rhombohedral Hf2InP (R3m) was studied in r2SCAN, where its first-neighbor distance r(Hf–P) equals 2.51 Å and its first-neighbor distance r(Hf–In) equals 3.10 Å. Within r²SCAN+rVV10, Pb3SnBr8 (R-3m) is found to have an energy separation ΔE to the next valence band of 0.48 eV. orthorhombic TiIr (Cmcm) was studied in r2SCAN, where its intraband plasma frequency equals 2.15 eV, its RMS Fermi velocity equals 3.14 ×10⁵ m/s, its λ × ρ0 equals 34.9 ×10⁻¹⁶ Ω m², its minimum plasma frequency equals 0.84 eV, its largest principal plasma frequency equals 2.85 eV and its ρλ product along the best axis equals 19.6 ×10⁻¹⁶ Ω m². Within r2SCAN, monoclinic Tl2CaIrO6 (P2_1/c) is found to have a computed band gap including spin-orbit coupling of 0.00 eV. Within HSE06, Ga_Si (9-fold site) in orthorhombic Nb5Si3 (Fmmm) (1 out of 12) is found to have a density of states within about 0.4 eV of the Fermi energy of 0.292 states/eV per atom. cubic Tl4BiPa3O12 (Im-3m) was studied in r2SCAN, where its electron density-of-states effective mass equals 0.89 m0, its effective density of states at the conduction band edge at 300 K equals 2.1e+19 per cm³, its spacing of the two lowest CBs equals 1.46 eV, its effective mass of a hole (m*h) equals 0.73 m0, its hole density-of-states effective mass equals 1.8 m0 and its hole effective density of states (Nv) at 300 K equals 6.2e+19 per cm³. Within r2SCAN, tetragonal CaCuSeF (P4/nmm) is found to have a bulk modulus B0 of 74 GPa. Within HSE06 + SOC, holes in triclinic CuScW2O8 (P-1) is found to have a S at carrier concentration 1e+18 cm⁻³ and T = 900 K of 774 uV/K, a S at carrier concentration 1e+19 cm⁻³ and T = 900 K of 575 uV/K, a S at carrier concentration 1e+20 cm⁻³ and T = 900 K of 378 uV/K and a S at carrier concentration 1e+21 cm⁻³ and T = 900 K of 183 uV/K. tetragonal MgMn4Ge3 (P4/nmm) was studied in r2SCAN, where its maximum atomic magnetic moment μ_max equals 4.23 μ_B, its μ_0M_s equals 0.00 T, its magnitude of the spin polarization at the Fermi level equals 0.00 % and its energy of the lowest non-ferromagnetic order relative to the ferromagnetic state equals -56 meV per magnetic atom. monoclinic Sr4Bi2O (P2_1/m) was studied in HSE06 + SOC, where its undoped σ/τ along the least conducting axis at 300 K equals 0.024 ×10¹⁸ per Ω m s, its undoped σ/τ along the least conducting axis at 600 K equals 0.28 ×10¹⁸ per Ω m s and its undoped σ/τ along the least conducting axis at 900 K equals 0.78 ×10¹⁸ per Ω m s. Within HSEsol, orthorhombic ZnRuGa (Cmcm) is found to have a cell volume per atom of 13.6 A^3/atom. Within r2SCAN, orthorhombic RuRh3Al4 (Pmmm) is found to have a n(Ru 4d) per atom summed over filled states of 7.7, a centre of gravity of the occupied Ru 4d states with respect to the Fermi energy of -2.35 eV, a n(Rh 4d) per atom summed over filled states of 8.5, a centre of gravity of the occupied Rh 4d states with respect to the Fermi energy of -3.16 eV, a n(Al 3p) per atom summed over filled states of 2.0 and a centre of gravity of the occupied Al 3p states with respect to the Fermi energy of -4.30 eV.